| Compound | Space group | Theory | Volume [Å³/atom] |
|---|---|---|---|
| orthorhombic Ca$_3$La$_2$Ge$_3$ (calcium lanthanum germanide) | Cmcm | r²SCAN | 29.1 |